Computed values

Calculations on holes in Na2PtH4 (I4/mmm) with HSE06 with spin–orbit coupling yield a S at carrier concentration 1e+18 cm⁻³ and T = 900 K of 809 uV/K, a S at carrier concentration 1e+19 cm⁻³ and T = 900 K of 611 uV/K, a S at carrier concentration 1e+20 cm⁻³ and T = 900 K of 413 uV/K and a S at carrier concentration 1e+21 cm⁻³ and T = 900 K of 214 uV/K.

With r2SCAN+rVV10 with HSE06 band edges, we obtain for Nb-site Mn in K3NbSe4 (Pnma) (remark: further charges may be stable) a number of singly occupied orbitals in the 0 charge state of 2, a number of singly occupied orbitals in the -1 charge state of 3 and a number of singly occupied orbitals in the -2 charge state of 4.